First-principles data

r²SCAN gives cubic KPd2 intermetallic [No. 227] a conventional cell volume of 478.6 Å³, a number of formula units Z of 8 and a volume per atom of 19.94 Å³.

PBEsol predicts that tetragonal Ca2EuZn2Ga intermetallic [No. 139] has a volume of the unit cell of 570.9 Å³, a number of formula units Z of 4 and a volume per atom of 23.79 Å³.

r²SCAN+SOC predicts that monoclinic barium palladium platinum phosphide (Ba8PdPtP2) [No. 12] has a unit-cell volume of 1178 Å³ and a number of atoms in the cell of 24.

r²SCAN gives tetragonal Nb2Ga intermetallic [No. 136] a volume of the unit cell (30 atoms) of 504.0 Å³.

r²SCAN+rVV10 predicts that triclinic C3H13Cl2N3OPt [No. 2] has a conventional cell volume (Z = 2) of 443.9 Å³.

RPBE gives rock-salt LiCl [Fm-3m] a unit cell volume (8 atoms) of 146.7 Å³.

r²SCAN predicts that trigonal potassium aluminum fluoride (K2AlF6) [No. 164] has a unit-cell volume of 123.2 Å³ and a number of atoms in the cell of 9.

MACE-MPA-0 (machine-learned potential) gives cubic cesium rubidium platinum chloride (CsRbPtCl6) [No. 216] a conventional cell volume (36 atoms) of 1173 Å³ and a volume per atom of 32.57 Å³.